r2SCAN+rVV10 gives SnGa4Te4Se (R3m, No. 160) a cell volume (hexagonal axes) of 914.4 Å³, a number of formula units Z of 3 and a volume per atom of 30.48 Å³.
DFT (PBE) gives HfTiN2 (P4/nmm) a volume of the conventional unit cell (8 atoms) of 86.66 Å³ and a volume per atom of 10.83 Å³.
r2SCAN+rVV10 predicts that HgLiCsS2 (I-4m2, No. 119) has a unit-cell volume of 252.6 Å³ and a number of atoms in the cell of 10.
DFT (r2SCAN) predicts that Ni4TiY2Ge3 (P-4m2, No. 115) has a unit cell volume of 159.9 Å³ and a number of formula units Z of 1.
PET-OMAD-S (machine-learned potential) gives CdMgS2 (P3m1, No. 156) a unit-cell volume of 94.55 Å³ and a number of formula units Z of 1.
DFT (PBE) gives Al2Si4O11 (C2/m, No. 12) a unit cell volume (Z = 2) of 505.9 Å³.
MACE-MPA-0 (machine-learned potential) gives YRhZn4 (F-43m) a unit cell volume of 372.9 Å³ and a number of formula units Z of 4.
DFT (PBEsol) gives ordered W0.5Mo0.5Ru2Ag (Amm2, No. 38) a volume of the unit cell of 232.0 Å³ and a number of atoms in the cell of 16.
DFT (PBEsol) predicts that ZrTaC (P3m1, No. 156) has a conventional cell volume of 44.80 Å³, a number of formula units Z of 1 and a volume per atom of 14.93 Å³.
rev-vdW-DF2 gives PtTi2W (P4/mmm, No. 123) a volume of the unit cell (Z = 1) of 62.00 Å³.
r2SCAN+rVV10 gives KGe3AsS5 (P1, No. 1) a cell volume (10 atoms) of 242.9 Å³.
DFT (r2SCAN) gives Y2HfO5 (C2/c) a unit cell volume of 451.5 Å³, a number of formula units Z of 4 and a volume per atom of 14.11 Å³.
PET-OMat-S (machine-learned potential) predicts that InLuSe2 (R3m, No. 160) has a cell volume V (hexagonal axes, Z = 3) of 335.8 Å³.
DFT (r2SCAN) gives Zn3RhCa2 (R-3m, No. 166) a volume of the unit cell (hexagonal axes) of 334.2 Å³ and a number of formula units Z of 3.
DFT (PBEsol) predicts that LaAlO3 (P21/m) has a unit cell volume (10 atoms) of 138.8 Å³.
DFT (r2SCAN) predicts that Hf2CdCaO6 (Pmc21, No. 26) has a cell volume V of 251.0 Å³, a number of atoms in the cell of 20 and a volume per atom of 12.55 Å³.
vdW-DF-cx predicts that zinc-blende ZnS has a cell volume V of 155.1 Å³ and a number of formula units Z of 4.
DFT (r2SCAN) predicts that SrAu2 (I41/amd) has a unit cell volume of 317.0 Å³ and a number of atoms in the cell of 12.
SevenNet-l3i5+D3(BJ) (machine-learned potential) gives AgZn2AlS4 (I-42m) a cell volume V of 323.1 Å³ and a number of formula units Z of 2.
PET-OMat-S (machine-learned potential) gives AlGaIn2Sb4 (R3m, No. 160) a conventional cell volume (hexagonal axes) of 798.8 Å³ and a number of formula units Z of 3.
DFT (r2SCAN) predicts that Be4Co5As (R-3m, No. 166) has a unit cell volume (hexagonal axes, Z = 3) of 274.8 Å³ and a volume per atom of 9.160 Å³.
DFT (r2SCAN) gives NaHoSn2Se4 (Pbam) a unit-cell volume (16 atoms) of 429.4 Å³.
TPSS predicts that In2AgPSe2 (I-4m2, No. 119) has a unit cell volume of 335.2 Å³, a number of atoms in the cell of 12 and a volume per atom of 27.94 Å³.
rev-vdW-DF2 predicts that Ti2Pt2GePb (R3m, No. 160) has a conventional cell volume (hexagonal axes, Z = 3) of 353.8 Å³.